Calculated properties

We ran r2SCAN meta-GGA on Fr₃WH₇ (Fmm2) and found that its electron effective mass m* is 0.88 m_0. We ran DFT (PBEsol) on BaSrScFeO6 (F-43m) (remark: not the ground state; doubtful: the gap is so narrow that the bands may be inverted) and found that its electron effective mass m* is 0.72 m_0. When CaAuF₅ (P1̄) is calculated with r2SCAN meta-GGA, the electron effective mass m* is 7.30 m_0. When Bi₄As₂S₃ (P3̄m1) is calculated with mTASK, the electron effective mass m* is 0.15 m_0. When TlGeRuO₆ (P312) is calculated with r2SCAN meta-GGA, the electron effective mass m* is 2.60 m_0. When K2H2P2O6·2H2O (P21/c) is calculated with r2SCAN meta-GGA, the electron effective mass m* is 1.00 m_0. When HgZn₇S₈ (P3m1) is calculated with DFT (PBEsol), the electron effective mass m* is 0.16 m_0. When LaSiTe₃ (P2₁/c) is calculated with r²SCAN+rVV10, the electron effective mass m* is 1.10 m_0. We ran r2SCAN meta-GGA on RbBa₂RuO₅ (Immm) and found that its electron effective mass m* is 4.30 m_0. We ran r²SCAN+D3(BJ)-ATM on SrZnGe₂O₆ (R3̄) and found that its electron effective mass m* is 0.38 m_0. When Cd₃Hg₂S₂Te₃ (Imm2) is calculated with HSE06 hybrid DFT, the electron effective mass m* is 0.08 m_0. When C₅FeSe₅ (C2/c) ((100) in-plane biaxial strain of +1%) is calculated with r²SCAN+rVV10 (remark: doubtful), the electron effective mass m* is 2.85 m_0. When Pb₂Sn₂TeSSe₂ (Cm) ((1,1) superlattice) is calculated with r²SCAN+rVV10, the electron effective mass m* is 0.21 m_0. We ran r²SCAN+rVV10 on Tl₂TmNpSe₄ (P2/m) and found that its electron effective mass m* is 0.66 m_0. When LiSrAmTeO₆ (Pc) is calculated with r2SCAN meta-GGA, the electron effective mass m* is 9.10 m_0. We ran r2SCAN meta-GGA on DyTmO₂(OH)₂ (Pm) and found that its electron effective mass m* is 0.47 m_0.